First-principles data

ZrPd6Bi (P4/mmm) by DFT-HSE06 -> unit cell volume 132.1 Å³, number of atoms in the cell 8
Ni2CuAl (I4/mmm) by MACE-MPA-0 (machine-learned potential) -> unit cell volume (Z = 2) 93.42 Å³
Ag8SO3 (F-43m) by DFT-PBEsol -> unit cell volume 921.8 Å³, number of atoms in the cell 48
GdHf2TaB6 (Pm) by DFT-r2SCAN -> unit cell volume (Z = 1) 119.7 Å³
Sn24Ge7O37(SO3) (P1) by r2SCANh -> unit cell volume (72 atoms) 1210 Å³
KPrS2 (R-3m) by DFT-PBEsol -> unit cell volume (hexagonal axes) 320.1 Å³, number of formula units Z 3
β-Si3N4 (P63/m) by DFT-PBE -> unit cell volume 148.7 Å³, number of atoms in the cell 14, volume per atom 10.62 Å³
SrPtSb (P63/mmc) by DFT-r2SCAN -> unit cell volume (Z = 2) 163.1 Å³, volume per atom 27.19 Å³
Al2HfS4 (P3m1) by r2SCAN+rVV10 -> unit cell volume (Z = 1) 156.1 Å³, volume per atom 22.30 Å³
EuLaPd2Sb2 (P-3m1) by PET-OMat-S (machine-learned potential) -> unit cell volume (Z = 1) 153.9 Å³
Ca2Al2Ge2Te (R-3m) by DFT-r2SCAN -> unit cell volume (hexagonal axes) 512.4 Å³, number of atoms in the cell 21
BaGa3In (I4mm) by HISS -> unit cell volume (Z = 2) 243.4 Å³
MnGe2 (I4/mcm) by MACE-MPA-0 (machine-learned potential) -> unit cell volume (Z = 4) 183.2 Å³
D024 HfPt3 (P63/mmc) by DFT-r2SCAN -> unit cell volume (Z = 4) 257.4 Å³
ScTiPt4Al2 (P4/mmm) by MACE-MPA-0 (machine-learned potential) (remark: doubtful: it relaxed to a cell whose proportions differ from the given one's by over 8%) -> unit cell volume (Z = 1) 125.3 Å³
monoclinic sodium metathioantimonite by DFT-r2SCAN -> unit cell volume 388.3 Å³, number of atoms in the cell 16, volume per atom 24.27 Å³
α-quartz silicon(IV) oxide (P3121) by MACE-MPA-0 (machine-learned potential) -> unit cell volume 120.4 Å³, number of atoms in the cell 9
zinc monoselenide (Fm-3m) by DFT-PBEsol -> unit cell volume (Z = 4) 146.9 Å³, volume per atom 18.36 Å³
Ca2Al2Se5 (P-3m1) by PBEsol+D3(BJ) -> unit cell volume (9 atoms) 220.2 Å³, volume per atom 24.46 Å³
MgMoO3 (Cmcm) by MACE-MPA-0 (machine-learned potential) (remark: doubtful: it relaxed to a cell whose proportions differ from the given one's by over 8%) -> unit cell volume 216.8 Å³, number of formula units Z 4, volume per atom 10.84 Å³
C-type lutetium disilicate by DFT-r2SCAN -> unit cell volume 277.5 Å³, number of atoms in the cell 22
ZrGa4 (I4/mmm) by DFT-PBE -> unit cell volume (Z = 4) 361.8 Å³, volume per atom 18.09 Å³
ordered PbS0.5Se0.5 (R-3m) by DFT-PBEsol -> unit cell volume (hexagonal axes, 12 atoms) 322.9 Å³
BeZnTe2 (R3m) by mBEEF -> unit cell volume (hexagonal axes) 307.2 Å³, number of atoms in the cell 12